DFT-LDA run on PbGe (space group F-43m, #216) finished: unit cell volume (Z = 4) = 234.6 Å³
DFT (PBEsol) run on CsH2PO4 (space group P2_1/m, #11) finished: cell volume V = 230.2 Å³, number of formula units Z = 2
PET-OMat-S (machine-learned potential) run on permingeatite (Cu3SbSe4) finished: unit-cell volume = 372.5 Å³, number of atoms in the cell = 16
r2SCAN meta-GGA run on Ba5Pd2Ag (space group I4/mcm, #140) finished: conventional cell volume = 1201 Å³, number of atoms in the cell = 32
r2SCAN meta-GGA run on TaRuSi (space group Pnma) finished: unit-cell volume (12 atoms) = 175.0 Å³, volume per atom = 14.58 Å³
MS-B86bl run on SrZnHgAl2 (space group Cmcm) finished: unit cell volume = 443.5 Å³, number of formula units Z = 4
DFT (PBEsol) run on Mg2CdHf3N6 (space group P31m, #157) finished: unit cell volume (12 atoms) = 152.4 Å³
DFT (PBEsol) run on Bi5Sb3O14 (space group P-1, #2) finished: cell volume (Z = 1) = 333.0 Å³
MACE-MPA-0 (machine-learned potential) run on Zn4Hg4TeSSe6 (space group Pm, #6) finished: volume of the conventional unit cell (16 atoms) = 438.7 Å³
PBE+D3(BJ) run on CdI2-type MgCl2 finished: unit cell volume = 66.39 Å³, number of formula units Z = 1
PET-OMat-S (machine-learned potential) run on Hf2Zn2Ga (space group Cmmm, #65) finished: unit cell volume (Z = 2) = 175.1 Å³
r2SCAN meta-GGA run on SrCN2 (space group Pnnm) finished: volume of the conventional unit cell = 130.3 Å³, number of formula units Z = 2, volume per atom = 16.29 Å³
DFT (PBE) run on Pb3GeS2Te2 (space group P4/mmm, #123) finished: unit cell volume = 238.4 Å³, number of formula units Z = 1
rigid-ion Morse (force field) run on SrCaTi2SnO8 (space group Cm, #8) finished: unit-cell volume (26 atoms) = 357.2 Å³, volume per atom = 13.74 Å³
PBE+D3(BJ) run on ZrPtSe4 (space group P2/m, #10) finished: volume of the unit cell = 132.7 Å³, number of atoms in the cell = 6
PBE+D3(BJ) run on Ti2S2SeTe (space group P3m1, #156) finished: cell volume = 126.5 Å³, number of atoms in the cell = 6